Crystal & Space group & Theory & Remark & Result \\
\hline
barium digermanide & P$\bar{3}$m1 & PET-OMAD-S (machine-learned potential) & - & volume of the conventional unit cell (Z = 1) 80.81 Å³; volume per atom 26.94 Å³ \\
anatase hafnium(IV) oxide & I4$_{1}$/amd & DFT-PBE & - & volume of the conventional unit cell (12 atoms) 172.4 Å³ \\
FePdP & P$\bar{6}$2m & DFT-r2SCAN & - & volume of the conventional unit cell 114.8 Å³; number of formula units Z 3 \\
lead hafnium oxide & R3m & DFT-PBEsol & - & volume of the conventional unit cell (hexagonal axes) 211.2 Å³; number of formula units Z 3 \\
rutile magnesium difluoride & P4$_{2}$/mnm & r2SCAN+D3(BJ) & - & volume of the conventional unit cell (6 atoms) 63.73 Å³ \\
HfZrSi$_{2}$O$_{8}$ & I$\bar{4}$m2 & SevenNet-0 (machine-learned potential) & - & volume of the conventional unit cell 267.6 Å³; number of atoms in the cell 24; volume per atom 11.15 Å³ \\
tetragonal Fe2B & I4/mcm & DFT (LDA) & doubtful & volume of the conventional unit cell 98.76 Å³; number of atoms in the cell 12 \\
one-dimensional long-period superstructure PdCu$_{3}$ & P4/mmm & PET-MAD-S 1.6 (machine-learned potential) & - & volume of the conventional unit cell 346.4 Å³; number of formula units Z 7 \\
VPtSi & F-43m & DFT-PBEsol & - & volume of the conventional unit cell 191.1 Å³; number of formula units Z 4; volume per atom 15.93 Å³ \\
Ba2AlNbO6 & R-3m & DFT-r2SCAN & - & volume of the conventional unit cell (hexagonal axes, Z = 6) 806.4 Å³ \\
HfSnO$_{4}$ & Cmmm & DFT-r2SCAN & - & volume of the conventional unit cell 148.3 Å³; number of atoms in the cell 12; volume per atom 12.35 Å³ \\
InAuSb$_{2}$ & P3m1 & DFT-PBEsol & doubtful & volume of the conventional unit cell (4 atoms) 124.2 Å³ \\